DFT results

crystal	space group	system	functional	remark	result
In(TeO3)Cl	P21/c	n-type carriers	HSE06 + spin-orbit coupling	-	largest ratio of power factor to scattering time at 300 K with a thermopower of at least 100 μV/K in magnitude 9.0 ×10¹⁰ W/(m K² s)
Li4NiSeO6	C2	-	r2SCAN+U	-	effective mass of electrons 0.83 mₑ
barium chromium palladium arsenide (BaCrPdAs2)	I-4m2	-	r2SCAN	-	ρ 6.57 g/cm^3
silver gold aluminum oxide (AgAuAl2O4)	P-6m2	2.5 GPa	LDA	-	volume 11 A^3/atom
BaCrWO6	C2	-	r2SCAN+U	-	magnitude of m_s(Cr) with SOC 1.72 Bohr magnetons; total spin magnetization with SOC 2.00 μB per formula unit
ordered Hf0.5Zr0.5O2	Pc	nearest-neighbor La_Hf–La_Hf pair, ordered arrangement of the alloy atoms	HSE06	La_Hf–La_Hf(-2) can rearrange into a lower defect; La_Hf–La_Hf can rearrange into a lower defect	pairing energy (La_Hf[−1] + La_Hf[−1] -> (La_Hf–La_Hf)[−2], positive if bound) -0.26 eV
TaOI2	C2/m	600 K	r2SCAN+rVV10	-	lattice thermal conductivity κ_L in the a direction 0.89 W/mK; b-axis lattice thermal conductivity 11 W/mK; c-axis phonon thermal conductivity k_ph 6.0 W/mK
calcium lanthanum magnesium germanide (CaLaMg2Ge2)	P-3m1	-	r2SCAN	-	absorptive part of the interband relative permittivity at 3 eV 17; absorptive part of the interband relative permittivity at 5 eV 7.8